First-principles data

According to DFT-r2SCAN, BaScNi4P4 (space group P4/mmm) has a quadrupole coupling size (Sc) of 4.72 MHz, a highest NQR line (Sc) of 1.01 MHz, a field gradient Vzz (Ni) of -1.25 ×10²¹ V/m², a field gradient's asymmetry (Ni) of 0.78, a quadrupole coupling size (Ni) of 4.91 MHz and a highest NQR line (Ni) of 2.70 MHz.
According to r2SCAN+rVV10, CaCo (space group R-3m) has a states at the Fermi level per eV per atom of its element (Ca 3d) of 0.26 and a states at the Fermi level per eV per atom of its element (Co 3d) of 0.53.
At the DFT-r2SCAN level, La2YMg9 (space group R-3m) shows an elastic constant (C11) of 58.2 GPa, an elastic constant (C12) of 31.0 GPa, an elastic constant (C13) of 24.3 GPa, an elastic constant (C33) of 75.7 GPa, an elastic constant (C44) of 22.4 GPa and an elastic constant (C14) of 1.7 GPa.
At the DFT-r2SCAN level, Na8Cu5O10 (space group Cm) shows a hole mass (along b) of 6.5 m_e.
According to HSE06 + spin-orbit coupling, holes in BiZnInS4 (space group Imma) has a highest power factor over relaxation time (300 K) of 27 ×10¹⁰ W/(m K² s), a highest power factor over relaxation time (600 K) of 51 ×10¹⁰ W/(m K² s) and a highest power factor over relaxation time (900 K) of 67 ×10¹⁰ W/(m K² s).
According to r2SCAN + spin-orbit coupling, BiPSe4 (space group C2/c) has a valence spin splitting of 0.00 meV, a valence spin splitting coefficient α of 0.00 eV Å, a conduction spin splitting of 0.00 meV and a conduction spin splitting coefficient α of 0.00 eV Å.
At the r2SCAN+rVV10 level, Rb2AgCl3 (space group Pnma) shows a formation energy of -1.75 eV per atom.
According to DFT-r2SCAN, Pb2CdSeTe2 (space group Imm2) has a formation energy of -0.51 eV per atom.
At the PET-MAD-S 1.6+D3(BJ) (machine-learned potential) level, Rb4SSe (space group P4/mmm) (-0.5% biaxial strain in the (001) plane) shows a lowest optical phonon at the zone centre (negative if imaginary) of 54.38 cm⁻¹.
According to rVV10, a neutral Se-on-Ta antisite (site 2 of 2) in Ta2W2SSe7 (space group P3m1) (36-atom cell) has a density of states within about 0.4 eV of the Fermi level of 0.280 states/eV per atom.
At the r2SCAN+U level, CeMnTeO6 (space group P-31c) shows a magnetic moment of 0.56 μB per atom.
According to DFT-r2SCAN, FeRh2Ir9 (space group P4/mmm) has a plasma frequency of 4.96 eV, a rms Fermi velocity of 3.87 ×10⁵ m/s, a resistivity times mean free path of 8.61 ×10⁻¹⁶ Ω m², a lowest plasma frequency of 4.23 eV, a highest plasma frequency of 5.28 eV and a resistivity times mean free path along best axis of 7.79 ×10⁻¹⁶ Ω m².
According to DFT-r2SCAN, DyAl2 (space group Fd-3m) has a phonon energy below which half of the resistivity at 77 K lies of 14 meV.
According to DFT-r2SCAN, the (110) surface plane of half-Heusler TiCoAs (TiCoAs termination above TiCoAs) has an outer atoms move out from slab middle (Ti) of -0.07 Å, an outer atoms move out from slab middle (Co) of -0.12 Å and an outer atoms move out from slab middle (As) of 0.05 Å.
At the DFT-r2SCAN level, BaV2O6 (space group C2/m) shows a formation energy of -2.77 eV per atom. In experiments on BaV2O6 (C222), the formation enthalpy is -2282 kJ/mol (298 K).
At the r2SCAN+rVV10 level, CsRbNaBi (space group P-3m1) shows a formation energy of -0.52 eV per atom.